At the DD-r2SCANH with spin-orbit coupling level, In2(CN2)3 (R-3c) shows an Eg^dir − Eg (DD-r2SCANH) of 0.00 eV.